crystal & symmetry & method & result \\
\hline
Ca2Pd3In & R-3m & DFT (r2SCAN) & volume 20.3 Å³ per atom \\
ordered Mg$_{1.5}$Zn$_{0.5}$Ni & Fd$\bar{3}$m & DFT (r2SCAN) & Bader partial charge averaged over Mg sites 1.42 e; Bader partial charge averaged over Ni sites -1.92 e; Bader partial charge averaged over Zn sites -0.42 e \\